Simulation summary

crystal & symmetry & system & lab value & functional & remark & result \\
\hline
monoclinic Cd$_2$Sn$_3$O$_8$ & C2/m & at 3 GPa & - & r²SCAN & without LO-TO splitting & maximum zone-center phonon frequency (no LO-TO splitting) 662 cm⁻¹ \\
Hg3SnSe2F6 & C2/m & - & - & r²SCAN & - & distance to the convex hull 0.0 meV/atom; atomization energy per atom 2.98 eV atom⁻¹; mass density 7.18 g cm⁻³; ΔH$_f$ (incl. SOC) -1.728 eV atom⁻¹ \\
YHfN & P-6m2 & - & - & r²SCAN & - & near-Fermi-level density of states (DOS, window half-width ≈ 0.2 eV) 0.387 states/eV per atom \\
hexagonal YScH$_2$Br$_4$ & P-6m2 & - & - & HSE06 & - & theoretical band gap 3.76 eV \\
tetragonal CuFeCrSe$_4$ & P4$_1$22 & - & - & r²SCAN & - & relative change in magnetic moment per unit volumetric strain, (dM/M)/(dV/V) 1.22; bulk modulus under hydrostatic loading 75.6 GPa \\
cubic Mn$_6$AlGe & Pm-3 & - & - & r²SCAN & - & net magnetic moment μ 0.00 μ_B/atom \\
hcp titanium & - & - & shear modulus = 45 GPa, Young's modulus = 116 GPa (hcp), Poisson's ratio = 0.34 (>99% purity), density = 4.51 g/cm³ (hex), bulk modulus = 105 GPa (hexagonal) & r²SCAN & - & shear modulus μ 53.6 GPa; Young modulus 139 GPa; Poisson ratio 0.30; mass density 4.59 g cm⁻³; bulk modulus under hydrostatic loading 118 GPa; A^U 0.03 \\
hexagonal Ba$_3$Mn$_2$TiO$_9$ & P6$_3$/mmc & - & - & r²SCAN+U shifted to the HSE06 gap & - & absorption threshold for vertical transitions at α = 1 μm⁻¹ 3.71 eV; theoretical blueshift of the absorption onset from the bandgap 0.16 eV; absorption threshold for vertical transitions at α = 10 μm⁻¹ 3.79 eV; α$_{dir}$(589 nm) 0.00 per μm; ideal solar cell efficiency for a 0.5 μm thick absorber with direct absorption only 0.6 % \\